Simulation summary

When Ni4Ge3Si (P21/m) is calculated with DFT (r2SCAN), the atomic volume is 12.9 Å³ per atom.

When molybdenum incorporated on the tungsten sublattice (Mo_W) in hafnium tungstate (P3̄m1) (1 out of 6) is calculated with DFT-PBEsol, the substitutional energy is 0.59 eV.

We ran r2SCAN+U on cobalt pyroarsenate (P1̄) and found that its energy above the hull (EAH) is 14 meV atom⁻¹ and its density ρ is 4.84 g/cc.

We ran DFT (r2SCAN) on Ba2Pb(AsO4)2 (R-3m) and found that its mean net atomic charge of Ba from Bader analysis is 1.65 e, its mean net atomic charge of Pb from Bader analysis is 1.50 e, its mean net atomic charge of As from Bader analysis is 2.79 e and its mean net atomic charge of O from Bader analysis is -1.30 e.

When KCuRhBr₆ (C2) is calculated with r2SCAN+rVV10 shifted to the HSE06 gap, the theoretical onset–gap separation (E_onset − E_gap) is 0.07 eV, the direct absorption onset at α = 10 μm⁻¹ is 2.89 eV, the α_dir(589 nm) is 0.38 per μm and the photovoltaic efficiency limit of a 0.5 μm film from direct optical transitions is 23.4 %.

When Na₅NdW₄O₁₆ (I4₁/a) is calculated with DFT (r2SCAN), the elastic shear modulus is 21.9 GPa, the Young's modulus (Y) is 57.9 GPa, the Poisson's coefficient ν is 0.32, the density ρ is 5.45 g/cc, the bulk modulus is 53.5 GPa and the universal anisotropy factor AU is 0.16. In experiments on Na5NdW4O16 (I41/a), the density is 5.43 g/cm³ (tetragonal, from lattice constants).

When Ru₂CuZn (P4mm) is calculated with DFT (r2SCAN), the abs(CQ) for Zn is 1.34 MHz and the position of the highest-frequency peak in the zinc NQR spectrum is 0.403 MHz.

We ran r2SCAN with HSE06 band edges on N on S's site in Cd3BeS4 (P-43m) (remark: further charges may be stable) and found that its zero-phonon transition energy for electron capture by the q = 0 defect is 1.99 eV, its E_rel (e⁻ capture at q = 0) is 0.30 eV, its mean phonon energy ħω for electron capture at q = 0 is 45 meV, its lower-bound Huang-Rhys factor for capture of an electron by the defect with charge 0 is 6.6, its classical barrier for electron capture by multiphonon emission at a center of charge 0 is 2.44 eV and its luminescence peak if a centre of charge 0 captures an electron radiatively is 1.70 eV.

When Ti₂NbPd (P4/mmm) is calculated with DFT (r2SCAN), the plasma energy ħω_p is 5.03 eV, the rms Fermi velocity ⟨v_F²⟩^(1/2) is 4.53 ×10⁵ m/s, the ρλ is 9.26 ×10⁻¹⁶ Ω m², the smallest intraband plasma frequency is 3.94 eV, the maximum plasma frequency is 5.49 eV and the resistivity scaling figure of merit ρλ for the best axis is 7.76 ×10⁻¹⁶ Ω m².

We ran r2SCAN+rVV10 on amorphous Si55K30Na15 oxide (remark: a learned potential made the glass) and found that its high-frequency dielectric constant is 2.22 and its static permittivity εs is 6.49.

When Na₂CaGeCl₆ (R3) (-2.25% (0001) biaxial strain) is calculated with HSE06+BSE, the ground-state direct-exciton binding energy is 0.917 eV, the EX (lowest bright state) is 4.205 eV and the BSE refractive index at 589 nm is 2.017.

When ScPaGe₂O₈ (I4̄m2) is calculated with DFT (r2SCAN), the electron effective mass along the c axis is 17 m_e.

We ran DFT (r2SCAN) on Fe₂NiCu (Pmmm) (remark: metallic, and in good metals electrons carry most of the heat) and found that its Pugh ratio (K/G) is 2.31, its longitudinal wave velocity is 5.79 km/s, its transverse sound velocity is 3.03 km/s, its mean acoustic wave velocity is 3.39 km/s, its T_Debye is 448 K and its amorphous limit of the lattice thermal conductivity is 1.3 W/(m·K).

We ran SevenNet-l3i5 (machine-learned potential) on a neutral Tl vacancy (site 2 of 2) in AuTlSb (Pna21) (24-atom cell, from the pure elements) and found that its formation energy E_f is 0.32 eV.

We ran r2SCAN+rVV10 with HSE06 band edges on the AgCd₂GaS₄ (010)/CaZn₂P₂ (0001) interface and found that its valence band discontinuity ΔEv (positive if higher in AgCd₂GaS₄) is -1.02 eV and its conduction band discontinuity ΔEc (positive if higher in AgCd₂GaS₄) is -0.287 eV.

When Cs₄HgP₂S₈ (P1̄) is calculated with r2SCAN+rVV10, the energy above the hull (EAH) is 0.0 meV atom⁻¹, the cohesive energy per atom is 3.36 eV per atom, the density ρ is 3.81 g/cc and the E_form (SOC) is -0.993 eV per atom.

When TaNb₆Mo₂ (C2/m) is calculated with DFT (r2SCAN), the atomic volume is 17.4 Å³ per atom.

When Sn₃PbSi₂ (Imm2) (+3.6% (100) biaxial strain) is calculated with hybrid DFT (HSE06), the atomic volume is 32.0 Å³ per atom.

We ran r2SCAN+rVV10 on germanium difluoride (100)/RuAl₂ (101) and found that its W_sep is 1.52 J/m2, its shortest interatomic distance across the interface is 1.79 Å and its interfacial dipole is -0.721 eV.

When Ba₂TmReO₆ (Fm3̄m) is calculated with DFT (r2SCAN), the Ba-site Vzz is 0.00 ×10²¹ V/m², the Tm-site Vzz is 0.00 ×10²¹ V/m², the Re-site Vzz is 0.00 ×10²¹ V/m², the O-site Vzz is 2.54 ×10²¹ V/m², the EFG asymmetry parameter η at the O site is 0.00 and the abs(CQ) for O is 1.57 MHz.

When Ba₂SrZnS₄ (P2/m) is calculated with DFT (r2SCAN), the lowest zone-centre optic mode frequency (negative when imaginary) is -86.31 cm-1, the mean electronic dielectric constant ε∞ is 5.306 and the directionally averaged long-wavelength refractive index is 2.304.

We ran DFT (r2SCAN) on IrPt₃Si₄ (Pm) and found that its unscreened Drude plasma frequency ħω_p is 4.00 eV, its smallest eigenvalue of the unscreened plasma frequency tensor is 3.26 eV, its lowest plasmon energy is 20.55 eV, its solar absorptance of an opaque sample is 55 %, its T_vis of a 10 nm film is 30 % and its spectral width of the hyperbolic regime is 0.01 eV.

We ran r2SCAN+U+rVV10 on RbPbCuCl5 (C2/c) and found that its Cu-site Vzz is -16.1 ×10²¹ V/m², its EFG asymmetry parameter η at the Cu site is 0.03, its abs(CQ) for Cu is 85.9 MHz and its position of the highest-frequency peak in the copper NQR spectrum is 42.9 MHz.

When a-Ge₂₇As₂₃Se₄₄S₆ is calculated with r2SCAN+rVV10 (remark: a learned potential made the glass; this method failed its lab check; its conductivities tend to be low), the AF thermal conductivity at 600 K is 0.159 W/(m·K).